{"formula": "HfAu2Zn", "sg": "Fm-3m", "xc": "r²SCAN+rVV10", "cell volume per atom [Å³ per atom]": 17.2}
{"formula": "KSbTe2", "sg": "R-3m", "case": "temperature: 600, carriers: holes, doping: 19", "xc": "r2SCAN", "DP constant for holes [eV]": 2.2, "high-frequency dielectric constant used as input to AMSET": 11.8}
{"formula": "Mo3S2Cl6", "sg": "Cm", "xc": "PBEsol", "formation energy [eV per atom]": -0.98}
{"formula": "Li2O", "sg": "Fm-3m", "case": "+1% biaxial strain in the (001) plane", "xc": "PET-OMAD-S (machine-learned potential)", "Tr(κL)/3 at 300 K [W/(m·K)]": 15.92, "lattice thermal conductivity perpendicular to the c axis at 300 K [W/(m·K)]": 15.88, "c-axis phonon thermal conductivity κph at T = 300 K [W/(m·K)]": 15.99, "average κL at 300 K (isotopically pure) [W/(m·K)]": 16.31}